Q: What does DFT-HSE06 give for CuGa2O(SeO3)3 (space group Pmna)?
A: The calculated least direct gap is 3.40 eV.